DFT results

Crystal & Symmetry & Method & Result \\
\hline
Ca$_2$UHfN$_4$ (calcium uranium hafnium nitride) & P2/m & r2SCAN & shortest Hf–N distance 2.23 Å; shortest U–N distance 2.29 Å; shortest Ca–N distance 2.51 Å \\
Sr2AuBiO6 & C2/m & HSE06 & calculated band gap 3.07 eV \\
Sr$_2$AgIrO$_6$ (strontium silver iridium oxide) & P$\bar{1}$ & r2SCAN & magnitude of the Ag spin magnetic moment with spin-orbit coupling 0.28 μ_B; magnitude of the Ir spin magnetic moment with spin-orbit coupling 0.94 μ_B \\
Sr$_8$SbP$_4$ & C2/m & r2SCAN+rVV10 & bulk elastic modulus 22 GPa \\